Computed values

| compound | symmetry | system | functional | calculated E_g [eV] |
|---|---|---|---|---|
| Pd4Sr2As3 | I-4m2 | (100) slab, 8.5 Å film | HSE12s | 0.0 |
| Mg2SnSiAs4 | I-4 | - | hybrid DFT (HSE06) | 1.9 |
| PdTi2BaAs4 | Pmmn | - | DFT (r2SCAN) | 0.0 |
| CsBrF6 | R-3m | +1.5% uniaxial strain along [0001] | DD-PBE0 | 7.7 |